| Formula | Space group | Method | Result |
|---|---|---|---|
| triclinic Al<sub>18</sub>Zn<sub>7</sub>Mo<sub>9</sub>MgGe | P1 | DFT (r2SCAN) | formation energy from the elements -0.28 eV atom⁻¹ |
| orthorhombic NbTaAl<sub>2</sub>Se<sub>8</sub> | Immm | HISS+SOC | average DOS within approximately ±0.4 eV of the Fermi level 0.112 states/eV per atom |
| Cu2MgCr4S8 | R-3m | DFT (r2SCAN) | average on-site harmonic force constant for copper 75 N/m; average on-site harmonic force constant for magnesium 93 N/m; average on-site harmonic force constant for chromium 186 N/m; average on-site harmonic force constant for sulfur 149 N/m |
| CsRbTe3 | Cc | DFT (PBEsol) | computed widest DOS gap near the Fermi level E<sub>F</sub> 0.564 eV; computed HOMO-LUMO gap 0.564 eV |